Computed values

α-stannous sulfide (Pnma), S antisite on the Sn site (S(Sn)) by r2SCAN+rVV10 with HSE06 band edges (remark: further charges may be stable) -> zero-phonon line energy E_ZPL for capture of an electron by the defect with charge 0 0.63 eV, reorganization energy for electron capture by the q = 0 defect 1.00 eV
sulvanite Cu3VS4 (P-43m), S vacancy by r2SCAN with HSE06 band edges (remark: further charges may be stable) -> zero-phonon line energy E_ZPL for capture of an electron by the defect with charge +1 1.11 eV, reorganization energy for electron capture by the q = +1 defect 0.22 eV, average phonon energy for electron capture in charge state +1 18 meV, lower-bound estimate of the Huang–Rhys parameter S for electron trapping in charge state +1 12.4, classical electron capture barrier ΔE_b (initial charge +1) 0.89 eV, PL peak position for radiative electron capture by the +1 charge state 0.89 eV
indium titanate (Pnma), In antisite on the Ti site (In(Ti)) by r2SCAN with HSE06 band edges -> zero-phonon line energy E_ZPL for capture of an electron by the defect with charge 0 2.63 eV, average phonon energy for electron capture in charge state 0 47 meV, lower-bound estimate of the Huang–Rhys parameter S for electron trapping in charge state 0 21.9, classical electron capture barrier ΔE_b (initial charge 0) 0.63 eV, PL peak position for radiative electron capture by the 0 charge state 1.61 eV
beta-trigermanium tetranitride, native Ge interstitial (Ge(i)) by r2SCAN with HSE06 band edges (remark: further charges may be stable) -> ZPL position for hole capture by a center of charge +1 2.27 eV, Franck–Condon relaxation energy on hole trapping by the +1 charge state 0.65 eV, average phonon energy for hole capture in charge state +1 55 meV, lower bound on the Huang–Rhys factor S for hole capture in charge state +1 11.8, classical barrier height E_b for nonradiative h⁺ capture at q = +1 1.00 eV, emission peak energy for radiative hole capture in charge state +1 1.61 eV
Ca4SiN4 (P2_1/c), vacancy on the Si sublattice (V(Si)) by r2SCAN with HSE06 band edges -> ZPL position for hole capture by a center of charge +1 1.28 eV, Franck–Condon relaxation energy on hole trapping by the +1 charge state 0.55 eV, average phonon energy for hole capture in charge state +1 52 meV, emission peak energy for radiative hole capture in charge state +1 0.73 eV
stannite CuZn2GaS4, N at the S position (N(S)) by r2SCAN with HSE06 band edges (remark: further charges may be stable) -> zero-phonon line energy E_ZPL for capture of an electron by the defect with charge 0 1.97 eV, reorganization energy for electron capture by the q = 0 defect 0.22 eV, average phonon energy for electron capture in charge state 0 38 meV, lower-bound estimate of the Huang–Rhys parameter S for electron trapping in charge state 0 5.8, classical electron capture barrier ΔE_b (initial charge 0) 3.47 eV, PL peak position for radiative electron capture by the 0 charge state 1.75 eV
CaAu2O4 (I41/a), Cl on O's site by r2SCAN with HSE06 band edges -> ZPL position for hole capture by a center of charge 0 2.50 eV, average phonon energy for hole capture in charge state 0 50 meV, emission peak energy for radiative hole capture in charge state 0 1.84 eV
CaZrV2O8 (I-4m2), La at the Ca position (La(Ca)) by r2SCAN with HSE06 band edges (remark: further charges may be stable) -> ZPL position for hole capture by a center of charge 0 3.52 eV, Franck–Condon relaxation energy on hole trapping by the 0 charge state 0.96 eV, average phonon energy for hole capture in charge state 0 91 meV, lower bound on the Huang–Rhys factor S for hole capture in charge state 0 10.6, classical barrier height E_b for nonradiative h⁺ capture at q = 0 1.71 eV, emission peak energy for radiative hole capture in charge state 0 2.56 eV
Y(CN2)F (P2_1/m), O at the N position (O(N)), crystallographic site 2e, x/a = 0.56, y/b = 0.25, z/c = 0.78 by r2SCAN with HSE06 band edges -> ZPL position for hole capture by a center of charge -1 3.12 eV, Franck–Condon relaxation energy on hole trapping by the -1 charge state 1.59 eV, average phonon energy for hole capture in charge state -1 91 meV, lower bound on the Huang–Rhys factor S for hole capture in charge state -1 17.6, classical barrier height E_b for nonradiative h⁺ capture at q = -1 0.37 eV, emission peak energy for radiative hole capture in charge state -1 1.53 eV
4H-stannic sulfide (P6_3mc), Sn antisite on the S site (Sn(S)), position 2a, x/a = 0, y/b = 0, z/c = 0.12 by r2SCAN+rVV10 with HSE06 band edges (remark: further charges may be stable) -> ZPL position for hole capture by a center of charge +2 1.43 eV, Franck–Condon relaxation energy on hole trapping by the +2 charge state 0.48 eV, average phonon energy for hole capture in charge state +2 24 meV, lower bound on the Huang–Rhys factor S for hole capture in charge state +2 19.8, classical barrier height E_b for nonradiative h⁺ capture at q = +2 0.46 eV, emission peak energy for radiative hole capture in charge state +2 0.95 eV
Ag2HgSnS4 (I-42m), vacancy on the Sn sublattice (V(Sn)) by r2SCAN+rVV10 with HSE06 band edges (remark: further charges may be stable) -> ZPL position for hole capture by a center of charge 0 0.53 eV, Franck–Condon relaxation energy on hole trapping by the 0 charge state 0.27 eV, average phonon energy for hole capture in charge state 0 13 meV, classical barrier height E_b for nonradiative h⁺ capture at q = 0 0.07 eV
zinc-blende BeSe (F-43m), Be vacancy by r2SCAN with HSE06 band edges (remark: further charges may be stable) -> zero-phonon line energy E_ZPL for capture of an electron by the defect with charge -1 1.76 eV, reorganization energy for electron capture by the q = -1 defect 0.29 eV, average phonon energy for electron capture in charge state -1 59 meV, lower-bound estimate of the Huang–Rhys parameter S for electron trapping in charge state -1 5.0, classical electron capture barrier ΔE_b (initial charge -1) 1.83 eV, PL peak position for radiative electron capture by the -1 charge state 1.47 eV
2H-WS2 (P63/mmc), In on W's site by DD-RSH-CAM (remark: further charges may be stable) -> zero-phonon line energy E_ZPL for capture of an electron by the defect with charge 0 1.14 eV, reorganization energy for electron capture by the q = 0 defect 0.06 eV, PL peak position for radiative electron capture by the 0 charge state 1.08 eV, emission FWHM at 300 K for electron capture in charge state 0 0.13 eV
NaPrTe2 (Fd-3m), vacancy on the Pr sublattice (V(Pr)) by r2SCAN+rVV10 with HSE06 band edges (remark: further charges may be stable) -> zero-phonon line energy E_ZPL for capture of an electron by the defect with charge -2 0.79 eV, reorganization energy for electron capture by the q = -2 defect 0.35 eV, average phonon energy for electron capture in charge state -2 16 meV, lower-bound estimate of the Huang–Rhys parameter S for electron trapping in charge state -2 22.5, classical electron capture barrier ΔE_b (initial charge -2) 0.14 eV, PL peak position for radiative electron capture by the -2 charge state 0.44 eV
ordered Mg0.8Cd0.2S (I-4m2), F at the S position (F(S)), 4f site at (0, 0.5, 0.05) by r2SCAN with HSE06 band edges -> ZPL position for hole capture by a center of charge -1 2.34 eV, Franck–Condon relaxation energy on hole trapping by the -1 charge state 0.88 eV, average phonon energy for hole capture in charge state -1 24 meV, lower bound on the Huang–Rhys factor S for hole capture in charge state -1 36.7, classical barrier height E_b for nonradiative h⁺ capture at q = -1 0.61 eV, emission peak energy for radiative hole capture in charge state -1 1.46 eV
tetragonal scheelite lutetium orthoniobate, F at the O position (F(O)) by r2SCAN with HSE06 band edges -> ZPL position for hole capture by a center of charge 0 4.12 eV, Franck–Condon relaxation energy on hole trapping by the 0 charge state 0.96 eV, average phonon energy for hole capture in charge state 0 73 meV, lower bound on the Huang–Rhys factor S for hole capture in charge state 0 13.2, classical barrier height E_b for nonradiative h⁺ capture at q = 0 2.59 eV, emission peak energy for radiative hole capture in charge state 0 3.16 eV
Ba5Pt2O9 (P321), C at the O position (C(O)), 3f site at (0.15, 0, 0.5) by r2SCAN with HSE06 band edges -> zero-phonon line energy E_ZPL for capture of an electron by the defect with charge 0 2.00 eV, reorganization energy for electron capture by the q = 0 defect 0.67 eV, average phonon energy for electron capture in charge state 0 61 meV, lower-bound estimate of the Huang–Rhys parameter S for electron trapping in charge state 0 11.0, classical electron capture barrier ΔE_b (initial charge 0) 0.66 eV, PL peak position for radiative electron capture by the 0 charge state 1.33 eV
spinel Y2MgSe4, native Se interstitial (Se(i)) by r2SCAN+rVV10 with HSE06 band edges -> zero-phonon line energy E_ZPL for capture of an electron by the defect with charge +1 1.70 eV, reorganization energy for electron capture by the q = +1 defect 0.40 eV, PL peak position for radiative electron capture by the +1 charge state 1.30 eV, emission FWHM at 300 K for electron capture in charge state +1 0.35 eV
Ru3Al2Si3 (P-1), Ti on Al's site, site 2i at 0.42 0.67 0.06 by r2SCAN with HSE06 band edges (remark: further charges may be stable) -> zero-phonon line energy E_ZPL for capture of an electron by the defect with charge +1 0.40 eV, reorganization energy for electron capture by the q = +1 defect 0.34 eV, average phonon energy for electron capture in charge state +1 23 meV, lower-bound estimate of the Huang–Rhys parameter S for electron trapping in charge state +1 14.3, classical electron capture barrier ΔE_b (initial charge +1) 0.00 eV
SrCaSi (Pnma), N at the Si position (N(Si)) by r2SCAN with HSE06 band edges -> ZPL position for hole capture by a center of charge 0 0.68 eV, Franck–Condon relaxation energy on hole trapping by the 0 charge state 0.26 eV, average phonon energy for hole capture in charge state 0 30 meV, lower bound on the Huang–Rhys factor S for hole capture in charge state 0 8.7, classical barrier height E_b for nonradiative h⁺ capture at q = 0 0.17 eV, emission peak energy for radiative hole capture in charge state 0 0.42 eV
SrB2S4 (P2_1/c), vacancy on the S sublattice (V(S)), crystallographic site 4e, x/a = 0.37, y/b = 0.6, z/c = 0.83 by r2SCAN with HSE06 band edges (remark: further charges may be stable) -> ZPL position for hole capture by a center of charge +1 1.98 eV, Franck–Condon relaxation energy on hole trapping by the +1 charge state 0.75 eV, average phonon energy for hole capture in charge state +1 54 meV, lower bound on the Huang–Rhys factor S for hole capture in charge state +1 13.9, classical barrier height E_b for nonradiative h⁺ capture at q = +1 0.51 eV, emission peak energy for radiative hole capture in charge state +1 1.23 eV
cubic hafnium vanadate (Pa-3), N at the O position (N(O)), 4b (0.5, 0.5, 0.5) by r2SCAN with HSE06 band edges -> zero-phonon line energy E_ZPL for capture of an electron by the defect with charge 0 2.28 eV, reorganization energy for electron capture by the q = 0 defect 0.99 eV, average phonon energy for electron capture in charge state 0 85 meV, lower-bound estimate of the Huang–Rhys parameter S for electron trapping in charge state 0 11.7, classical electron capture barrier ΔE_b (initial charge 0) 0.42 eV, PL peak position for radiative electron capture by the 0 charge state 1.29 eV
BaAlNbO5 (C2/c), Nb antisite on the Al site (Nb(Al)) by r2SCAN with HSE06 band edges (remark: further charges may be stable) -> ZPL position for hole capture by a center of charge +1 3.71 eV, Franck–Condon relaxation energy on hole trapping by the +1 charge state 0.81 eV, average phonon energy for hole capture in charge state +1 90 meV, lower bound on the Huang–Rhys factor S for hole capture in charge state +1 8.9, classical barrier height E_b for nonradiative h⁺ capture at q = +1 2.61 eV, emission peak energy for radiative hole capture in charge state +1 2.90 eV
Al2(CN2)3 (R-3c), Al vacancy by r2SCAN with HSE06 band edges -> zero-phonon line energy E_ZPL for capture of an electron by the defect with charge -2 1.62 eV, reorganization energy for electron capture by the q = -2 defect 0.77 eV, average phonon energy for electron capture in charge state -2 83 meV, lower-bound estimate of the Huang–Rhys parameter S for electron trapping in charge state -2 9.3, classical electron capture barrier ΔE_b (initial charge -2) 0.24 eV, PL peak position for radiative electron capture by the -2 charge state 0.85 eV
orthorhombic zinc silicon nitride, N antisite on the Zn site (N(Zn)) by r2SCAN with HSE06 band edges -> zero-phonon line energy E_ZPL for capture of an electron by the defect with charge 0 2.62 eV, reorganization energy for electron capture by the q = 0 defect 3.20 eV, average phonon energy for electron capture in charge state 0 21 meV, lower-bound estimate of the Huang–Rhys parameter S for electron trapping in charge state 0 153.1, classical electron capture barrier ΔE_b (initial charge 0) 0.03 eV
ScGa7N8 (Cm), Mg on Sc's site by DD-RSH-CAM (remark: further charges may be stable) -> zero-phonon line energy E_ZPL for capture of an electron by the defect with charge 0 2.84 eV, reorganization energy for electron capture by the q = 0 defect 0.72 eV, average phonon energy for electron capture in charge state 0 58 meV, lower-bound estimate of the Huang–Rhys parameter S for electron trapping in charge state 0 12.5, classical electron capture barrier ΔE_b (initial charge 0) 1.56 eV, PL peak position for radiative electron capture by the 0 charge state 2.12 eV
high-pressure clinoenstatite (MgSiO3) (C2/c), Li on Mg's site, site 4e at 0 0.73 0.25 by r2SCAN with HSE06 band edges (remark: further charges may be stable) -> zero-phonon line energy E_ZPL for capture of an electron by the defect with charge 0 4.81 eV, reorganization energy for electron capture by the q = 0 defect 1.39 eV, average phonon energy for electron capture in charge state 0 86 meV, lower-bound estimate of the Huang–Rhys parameter S for electron trapping in charge state 0 16.2, classical electron capture barrier ΔE_b (initial charge 0) 2.10 eV, PL peak position for radiative electron capture by the 0 charge state 3.42 eV
NH4ScAs2O7 (P21/c), F on O's site, site 4e at 0.15 0.6 0.02 by r2SCAN with HSE06 band edges (remark: The perfect crystal gains by a distortion that a defect or a carrier set off in another calculation, so it is probably unstable at 0 K, and these numbers are for the undistorted form) -> zero-phonon line energy E_ZPL for capture of an electron by the defect with charge 0 3.28 eV, reorganization energy for electron capture by the q = 0 defect 1.77 eV, average phonon energy for electron capture in charge state 0 72 meV, lower-bound estimate of the Huang–Rhys parameter S for electron trapping in charge state 0 24.6, classical electron capture barrier ΔE_b (initial charge 0) 0.32 eV, PL peak position for radiative electron capture by the 0 charge state 1.51 eV
zinc monoselenide, Mo at the Zn position (Mo(Zn)) by DD-RSH-CAM -> zero-phonon line energy E_ZPL for capture of an electron by the defect with charge +2 2.09 eV, reorganization energy for electron capture by the q = +2 defect 0.45 eV, average phonon energy for electron capture in charge state +2 22 meV, lower-bound estimate of the Huang–Rhys parameter S for electron trapping in charge state +2 20.2, classical electron capture barrier ΔE_b (initial charge +2) 1.51 eV, PL peak position for radiative electron capture by the +2 charge state 1.64 eV
huanzalaite (magnesium wolframate), native O interstitial (O(i)) by r2SCAN with HSE06 band edges -> ZPL position for hole capture by a center of charge -2 3.09 eV, Franck–Condon relaxation energy on hole trapping by the -2 charge state 1.38 eV, average phonon energy for hole capture in charge state -2 51 meV, lower bound on the Huang–Rhys factor S for hole capture in charge state -2 27.1, classical barrier height E_b for nonradiative h⁺ capture at q = -2 0.53 eV, emission peak energy for radiative hole capture in charge state -2 1.71 eV
β-trisilicon tetranitride, Au interstitial (Au(i)) by r2SCAN with HSE06 band edges -> ZPL position for hole capture by a center of charge 0 3.18 eV, Franck–Condon relaxation energy on hole trapping by the 0 charge state 0.94 eV, average phonon energy for hole capture in charge state 0 73 meV, lower bound on the Huang–Rhys factor S for hole capture in charge state 0 12.7, classical barrier height E_b for nonradiative h⁺ capture at q = 0 1.35 eV, emission peak energy for radiative hole capture in charge state 0 2.24 eV
In2AlSb3 (I-4m2), vacancy on the Al sublattice (V(Al)) by r2SCAN+rVV10 with HSE06 band edges (remark: further charges may be stable) -> zero-phonon line energy E_ZPL for capture of an electron by the defect with charge +1 0.51 eV, reorganization energy for electron capture by the q = +1 defect 0.23 eV, average phonon energy for electron capture in charge state +1 12 meV, lower-bound estimate of the Huang–Rhys parameter S for electron trapping in charge state +1 18.9, classical electron capture barrier ΔE_b (initial charge +1) 0.08 eV, PL peak position for radiative electron capture by the +1 charge state 0.28 eV